Calculated properties

In3 Se4 [R-3m]; r2SCAN+rVV10; V/N 25 Å³ per atom
Bi1 Cs1 O8 Se2 [R-3]; r²SCAN; V/N 18 Å³ per atom